DFT results

crystal & space group & method & remark & result \\
\hline
Ba₂CaSnTe₄ & P2/m, #10 & DFT-HSE06 & - & unit cell volume 303.1 Å³; number of atoms in the cell 8; volume per atom 37.89 Å³ \\
Li₂Se₄SnSr & I4̄2m, #121 & r²SCAN+rVV10 & - & volume of the conventional unit cell 403.4 Å³; number of formula units Z 2; volume per atom 25.21 Å³ \\
GaGeIr₂ & Pmn2₁, #31 & r²SCAN+rVV10 & - & volume of the unit cell 123.8 Å³; number of formula units Z 2; volume per atom 15.47 Å³ \\
F₃LiSr & Pnma, #62 & r²SCAN+rVV10 & - & unit cell volume (Z = 4) 228.2 Å³; volume per atom 11.41 Å³ \\
ordered Al₀.₅In₀.₂₅Ga₀.₂₅P₀.₇₅Sb₀.₂₅ & Amm2, #38 & DFT-HSE06 & - & unit cell volume 379.4 Å³; number of atoms in the cell 16 \\
HgSr & Pm3̄m, #221 & PET-OMAD-S (machine-learned potential) & - & cell volume (2 atoms) 59.97 Å³ \\
Mg4SSeTe2 & Pmm2 & DFT-PBEsol & doubtful & cell volume V 228.1 Å³; number of formula units Z 1 \\
TiPbCSn & P3m1 & MACE-MPA-0 (machine-learned potential) & - & unit-cell volume (8 atoms) 171.1 Å³ \\
Er₅GeS₄ & I4/m, #87 & DFT-r2SCAN & - & cell volume V 422.0 Å³; number of atoms in the cell 20 \\
ReSi₄V & C2/m, #12 & PET-OMat-S (machine-learned potential) & - & cell volume 155.0 Å³; number of atoms in the cell 12 \\
Hg3ZnS2Se2 & P3m1 & DFT-r2SCAN & - & unit cell volume 209.0 Å³; number of atoms in the cell 8 \\
Mo₂S₃Se₃Ta & Cm, #8 & rev-vdW-DF2 & - & unit-cell volume (Z = 2) 358.9 Å³ \\
As₅Ba₃Fe₈Ge₃ & Amm2, #38 & DFT-r2SCAN & - & unit-cell volume 854.2 Å³; number of atoms in the cell 38 \\
NiO₆Sb₂ & P4₂/mnm, #136 & PET-OMat-S (machine-learned potential) & - & unit cell volume (18 atoms) 208.5 Å³ \\
Au₃HfIn₃Zr & Fmm2, #42 & DFT-PBE & - & unit-cell volume (64 atoms) 1306 Å³ \\
Pd₂SSe₃ & P2₁, #4 & rev-vdW-DF2 & - & cell volume V 250.3 Å³; number of formula units Z 2; volume per atom 20.86 Å³ \\
CCrNNb & P3m1, #156 & MACE-MPA-0 (machine-learned potential) & - & unit cell volume (Z = 1) 38.80 Å³ \\
Al₂LaLuO₆ & R32, #155 & DFT-PBE & - & unit cell volume (hexagonal axes, 30 atoms) 323.2 Å³; volume per atom 10.77 Å³ \\
GeO2 & I41/amd & DFT-PBEsol & - & volume of the unit cell (Z = 4) 126.2 Å³; volume per atom 10.51 Å³ \\
GaN & Pbam, #55 & DFT-r2SCAN & - & unit-cell volume 185.6 Å³; number of formula units Z 8 \\
PdPt₂Si₂ & P4/mbm, #127 & DFT-PBEsol & - & unit-cell volume (10 atoms) 142.1 Å³ \\
Ag₃K₄O₄ & C2/m, #12 & DFT-r2SCAN & - & volume of the unit cell 449.5 Å³; number of formula units Z 2 \\
Fe9(OH)27·5H2O & P1 & r²SCAN+U+rVV10 & - & unit cell volume 618.5 Å³; number of atoms in the cell 78 \\
tetrarooseveltite (AsBiO₄) & - & DFT-HSE06 & - & unit cell volume 302.9 Å³; number of atoms in the cell 24 \\
CdCu₂Se₄Si & Ama2, #40 & DFT-PBEsol & - & volume of the unit cell (Z = 4) 712.1 Å³; volume per atom 22.25 Å³ \\
CrLaMg₂N₄ & Pmn2₁, #31 & DFT-r2SCAN & - & conventional cell volume 221.9 Å³; number of formula units Z 2 \\
CuFePt₂ & Pmmm, #47 & DFT-r2SCAN & - & volume of the conventional unit cell (4 atoms) 54.76 Å³ \\
BaC₂ & C2/c, #15 & DFT-r2SCAN & - & volume of the conventional unit cell (Z = 4) 280.4 Å³ \\
AlInN₄Zn₃ & Pnma, #62 & DFT-r2SCAN & - & volume of the unit cell (36 atoms) 438.8 Å³; volume per atom 12.19 Å³ \\
I₄KRb₃ & Cmmm, #65 & WC & - & unit cell volume 760.9 Å³; number of formula units Z 2 \\
GaZr7Mo8O32 & C2 & r²SCAN+U & - & unit cell volume (Z = 2) 1010 Å³ \\
ordered Mg₀.₂Cd₀.₄Zn₀.₄S & Cm, #8 & DFT-r2SCAN & - & cell volume (20 atoms) 446.9 Å³; volume per atom 22.34 Å³ \\